Compound  Symmetry  Case  Functional  Mean distance to the closest neighbouring atom [angstrom]  Shortest Nb–X distance (X in the first shell) [angstrom]  Longest center-to-vertex distance in the Nb coordination polyhedron [angstrom]
rock-salt NbC  Fm-3m  +1.6% biaxial strain in the (111) plane, other dimensions held  PBEsol  2.249  2.249  2.249